Calculated properties

Task: estimate the DFT-r2SCAN result for RhPd₆Pt₁₂ (space group #148).
Answer: unit-cell volume (hexagonal axes) 861.8 Å³ and number of formula units Z 3

Task: estimate the DFT-r2SCAN result for Pd2B (space group Pnnm).
Answer: unit-cell volume (Z = 2) 76.14 Å³ and volume per atom 12.69 Å³

Task: estimate the rVV10 result for C₈H₂₂N₂O₂₀ (space group #2).
Answer: unit-cell volume 455.0 Å³, number of atoms in the cell 52 and volume per atom 8.749 Å³

Task: estimate the DFT-r2SCAN result for LaAu2ZnAl2 (space group P-3m1).
Answer: unit-cell volume 120.7 Å³ and number of formula units Z 1

Q: What does DFT-PBE give for half-Heusler HfPtGe?
A: The unit-cell volume is 235.0 Å³ and the number of atoms in the cell is 12.

Task: estimate the DFT-HSE06 result for Sr₂UCoO₆ (space group #225).
Answer: unit-cell volume 549.3 Å³, number of formula units Z 4 and volume per atom 13.73 Å³

Q: What does r2SCAN+rVV10 give for PrPd2Sn4 (space group Pnma)?
A: The unit-cell volume (Z = 4) is 635.3 Å³.

Q: What does B3LYP give for Al₃NbO₇ (space group #63)?
A: The unit-cell volume is 558.5 Å³ and the number of atoms in the cell is 44.

Task: estimate the r2SCAN+SOC result for CsRbH₂S₂ (space group #6).
Answer: unit-cell volume 174.4 Å³, number of atoms in the cell 6 and volume per atom 29.06 Å³

Task: estimate the MACE-MPA-0 (machine-learned potential) result for Ca₂BiNbO₆ (space group #12).
Answer: unit-cell volume 288.8 Å³ and number of atoms in the cell 20

Q: What does DFT-r2SCAN give for orthorhombic tridymite (silicon(IV) oxide) (space group #20)?
A: The unit-cell volume is 357.7 Å³ and the number of atoms in the cell is 24.

Task: estimate the DFT-HSE06 result for La3Pt2Ge2 (space group Immm).
Answer: unit-cell volume (14 atoms) 355.7 Å³

Task: estimate the r2SCAN+U+rVV10 result for CsFe₁₂Si₁₆O₄₈ (space group #5).
Answer: unit-cell volume 1971 Å³ and number of atoms in the cell 154

Q: What does DFT-r2SCAN give for Pt2Hf7N6 (space group P63/mmc)?
A: The unit-cell volume (Z = 4) is 846.0 Å³.

Task: estimate the DFT-r2SCAN result for Pd₃Cu₁₃ (space group #38).
Answer: unit-cell volume (32 atoms) 389.4 Å³

Q: What does SevenNet-l3i5 (machine-learned potential) give for beta-quartz germanium(IV) oxide?
A: The unit-cell volume is 151.0 Å³ and the number of formula units Z is 3.

Q: What does DFT-r2SCAN give for EuSiF₆ (space group #148)?
A: The unit-cell volume (hexagonal axes, 24 atoms) is 327.4 Å³ and the volume per atom is 13.64 Å³.

Q: What does DFT-PBEsol give for Hf₄Ru₇As₆ (space group #229)?
A: The unit-cell volume (Z = 2) is 523.6 Å³.

Q: What does r2SCAN+U give for MnScO(AsO4) (space group C2/c)?
A: The unit-cell volume (32 atoms) is 419.2 Å³ and the volume per atom is 13.10 Å³.

Q: What does DFT-PBE give for Ruddlesden–Popper Sr₃Ti₂O₇?
A: The unit-cell volume is 317.9 Å³, the number of formula units Z is 2 and the volume per atom is 13.25 Å³.

Q: What does DFT-r2SCAN give for MnCo₆P₄ (space group #187)?
A: The unit-cell volume is 121.1 Å³ and the number of formula units Z is 1.

Task: estimate the SevenNet-0 (machine-learned potential) result for B₂AsSb (space group #156).
Answer: unit-cell volume 64.76 Å³, number of formula units Z 1 and volume per atom 16.19 Å³

Task: estimate the r2SCAN+U result for KTaVO5 (space group C2/c).
Answer: unit-cell volume 450.6 Å³, number of atoms in the cell 32 and volume per atom 14.08 Å³

Q: What does PET-OMat-S (machine-learned potential) give for Mn₄P (space group #221) (remark: not the ground state)?
A: The unit-cell volume is 84.98 Å³, the number of formula units Z is 1 and the volume per atom is 17.00 Å³.

Task: estimate the DFT-PBE result for rock-salt lanthanum monophosphide.
Answer: unit-cell volume 221.4 Å³ and number of atoms in the cell 8

Q: What does DFT-PBE give for AlGa₃P₃N (space group #160)?
A: The unit-cell volume (hexagonal axes) is 442.8 Å³, the number of formula units Z is 3 and the volume per atom is 18.45 Å³.

Q: What does SevenNet-0 (machine-learned potential) give for SrCaPd₂In (space group #9)?
A: The unit-cell volume is 499.4 Å³ and the number of atoms in the cell is 20.

Q: What does DFT-r2SCAN give for ThCoGe₂ (space group #63)?
A: The unit-cell volume (16 atoms) is 295.2 Å³.

Task: estimate the vdW-DF-C09 result for CsRb₂AuC₄N₄ (space group #9) (remark: doubtful: the cell isn't fully relaxed).
Answer: unit-cell volume 1044 Å³, number of atoms in the cell 48 and volume per atom 21.75 Å³

Q: What does DFT-PBE give for Hf₃Ge₃N₈ (space group #166)?
A: The unit-cell volume (hexagonal axes, 42 atoms) is 502.8 Å³.

Q: What does DFT-PBEsol give for CoZn₃ (space group #139)?
A: The unit-cell volume is 98.86 Å³ and the number of formula units Z is 2.

Q: What does DFT-r2SCAN give for LaY₃O (space group #123)?
A: The unit-cell volume is 128.0 Å³ and the number of atoms in the cell is 5.